trigonal HfSn2S2Se4 (#156)
functional: HSE06
calculated smallest direct gap: 1.761 eV

rhombohedral cesium lanthanum sulfide (CsLaS2) (#166), at 300 K
functional: r²SCAN+rVV10
cubic anharmonicity of the forces at classical thermal amplitudes as a percentage of the harmonic term: 22
percent of heat-carrying phonon scattering due to four-phonon processes: 11
100 × κC/(κP + κC): 2

hexagonal intermetallic YIr2Zn3 (#191)
functional: r2SCAN
formation enthalpy: -0.57 eV atom⁻¹

trigonal lanthanum aluminum chromium oxide (La3Al2CrO9) (#164)
functional: r²SCAN+U
B/G ratio: 1.56
longitudinal speed of sound: 7.64 km/s
transverse speed of sound: 4.49 km/s
mean sound velocity vm: 4.98 km/s
Debye temperature (ΘD): 664 K
minimum lattice contribution to the thermal conductivity: 1.9 W m⁻¹ K⁻¹

Ag2ZnSiS4(010)/Na3As(10-11) heterojunction
functional: r²SCAN+rVV10 with HSE06 band edges
valence band discontinuity ΔEv (positive if higher in Ag2ZnSiS4): -1.43 eV
conduction band discontinuity ΔEc (positive if higher in Ag2ZnSiS4): 0.83 eV

Mn3Lu–HfSiO4 interface
functional: r2SCAN
remark: a learned potential made the glass; this method failed a lab check: effective work function on HfO₂
effective workfunction Φ_eff: 3.815 eV

rhombohedral intermetallic Ni2Ag3 (#166)
functional: MACE-MPA-0 (machine-learned potential)
remark: without LO-TO splitting
highest phonon wavenumber at q = 0 (without LO–TO splitting): 202 cm-1

tetragonal intermetallic MgTiIn2 (#123)
functional: r2SCAN
mean Bader charge on magnesium atoms: 1.48 e
mean Bader charge on titanium atoms: 0.85 e
mean Bader charge on indium atoms: -1.16 e

orthorhombic silver hafnium selenide (Ag2HfSe3) (#36)
functional: MACE-MPA-0 (machine-learned potential)
B0: 30 GPa

wurtzite aluminum nitride, calcium-for-aluminum substitution next to a beryllium-for-aluminum substitution
functional: HSE06
remark: the host may rearrange around Be_Al–Ca_Al(+2)
total magnetization for charge state q = +2: 2 μ_B

tetragonal intermetallic LaNb2Ga2 (#139)
functional: r2SCAN
B0: 104 GPa

hexagonal GeSiC2 (#187), -1% uniaxial strain along [11-20]
functional: r²SCAN+D3(BJ)
cell length c: 6.992 Å
calculated density: 3.478 g/cm^3
average nearest-neighbor distance ⟨dNN⟩: 1.809 Å
minimum first-shell distance around Si: 1.808 Å
longest Si bond length in the first coordination shell: 1.816 Å
strain averaged over the two transverse directions: 0.202 %

monoclinic LiFe(SeO4)Cl (#11)
functional: r²SCAN+U
mean Bader charge on lithium atoms: 0.91 e
mean Bader charge on iron atoms: 1.52 e
mean Bader charge on selenium atoms: 3.00 e
mean Bader charge on chlorine atoms: -0.76 e
mean Bader charge on oxygen atoms: -1.17 e

orthorhombic silver bismuth gallium sulfide (Ag2BiGaS4) (#31)
functional: r2SCAN
hole effective mass along a: 0.77 m₀
effective mass of holes in the b direction: 0.88 m₀
c-axis hole mass mh,c: 1.8 m₀

Gd6Zn23 (Fm-3m), (100) surface
functional: r2SCAN
surface energy per unit area: 1.25 J/m2

cubic cesium palladium chloride (CsPdCl3) (#221)
functional: r²SCAN+rVV10
E_hull: 0.0 meV per atom
cohesive energy per atom: 3.27 eV atom⁻¹
calculated density: 4.60 g/cm^3

rhombohedral vanadium chromium germanide (V3Cr3Ge2) (#155)
functional: r2SCAN
mean atomic volume: 12.4 A^3/atom

hexagonal intermetallic DyMgIn (#189), conduction electrons
functional: HSE06
600 K Seebeck coefficient when doped to 1e+18 carriers per cubic centimeter: -21 uV/K
600 K Seebeck coefficient when doped to 1e+19 carriers per cubic centimeter: -21 uV/K
600 K Seebeck coefficient when doped to 1e+20 carriers per cubic centimeter: -21 uV/K
600 K Seebeck coefficient when doped to 1e+21 carriers per cubic centimeter: -23 uV/K

tetragonal intermetallic Ba2AgAu4Zn3 (#115)
functional: r2SCAN
second-order elastic constant C11: 93.2 GPa
second-order elastic constant C12: 41.5 GPa
second-order elastic constant C13: 59.3 GPa
second-order elastic constant C33: 85.8 GPa
second-order elastic constant C44: 21.2 GPa
second-order elastic constant C66: 7.6 GPa

monoclinic cesium rubidium copper bromide (Cs2RbCu2Br6) (#12)
functional: r²SCAN+rVV10
on-site magnetic moment m_Cu: 0.30 μ_B

triclinic iron oxide (Fe8O9) (#2)
functional: r²SCAN+U
thermal-conductivity-weighted median phonon mean free path Λ50 at 300 K (Boltzmann transport, r2SCAN with Hubbard U): 30.2 nm
relative weight of four-phonon processes in the scattering of heat-conducting phonons at 300 K (r2SCAN+U Boltzmann transport): 5.1 %

orthorhombic lithium bismuth hafnium sulfide (LiBiHfS4) (#74)
functional: HSE06
calculated Eg: 1.83 eV

monoclinic intermetallic Sr3Ni2Sn3 (#12)
functional: r2SCAN
partial DOS of Sr 4d states at EF per eV and Sr atom: 0.29
partial DOS of Ni 3d states at EF per eV and Ni atom: 0.64
partial DOS of Sn 5s states at EF per eV and Sn atom: 0.041
partial DOS of Sn 5p states at EF per eV and Sn atom: 0.59

tetragonal MgAg2SiSe4 (#82)
functional: r2SCAN
hole effective mass (harmonic mean over directions): 0.991 m₀

AlB2-type VB2 (P6/mmm)
functional: optB88-vdW
B0: 280 GPa
expt.: bulk modulus = 322 GPa

monoclinic calcium magnesium manganese selenide (Ca2MgMnSe4) (#10), at 300 K
functional: r2SCAN
median free path ℓ of the phonons that carry heat: 13 nm
median group speed of heat-conducting phonon modes: 2.4 km/s
median τph (heat carriers): 5.2 ps

triclinic C4H6N4O8 (#2)
functional: r²SCAN+rVV10
mean Bader charge on carbon atoms: 0.19 e
mean Bader charge on hydrogen atoms: 0.10 e
mean Bader charge on oxygen atoms: -0.44 e
mean Bader charge on nitrogen atoms: 0.53 e

monoclinic bismuth manganese oxide (Bi12MnO20) (#5)
functional: r²SCAN with spin–orbit coupling
magnetocrystalline anisotropy energy per unit volume: 0.044 MJ/m³
magnetic anisotropy ΔE: 0.14 meV per magnetic atom
spin magnetization: 0.07 T

tetragonal Be3SiSb2Te2 (#115), temperature: 300
functional: r²SCAN+rVV10
lattice thermal conductivity κL in the c direction at 300 K from the phonon BTE with the r2SCAN functional: 45.17 W m⁻¹ K⁻¹
κL enhancement of the isotopically pure crystal over natural abundance at 300 K in r2SCAN with van der Waals interactions: 35.8 %

rhombohedral BaGe(IO3)6 (#146)
functional: r2SCAN
E_hull: 3 meV per atom
cohesive energy per atom: 3.20 eV atom⁻¹
calculated density: 5.16 g/cm^3
ΔEf with SOC: -0.706 eV atom⁻¹

orthorhombic intermetallic Ca3Cu3Ga8 (#71)
functional: r2SCAN
CIELAB lightness L*: 81
CIELAB a*: -1
CIELAB b*: 1
C*ab: 2

tetragonal intermetallic Mg4Pd3Ga (#123)
functional: r2SCAN
modulus of elasticity in shear: 30.3 GPa
Young's modulus (Y): 81.4 GPa
Poisson ratio: 0.34
calculated density: 6.19 g/cm^3
B: 86.9 GPa
universal anisotropy: 5.4